When intermetallic TiIrGa₅ (space group P4/mmm) is calculated with r2SCAN, the conventional cell volume (Z = 1) is 113.1 Å³.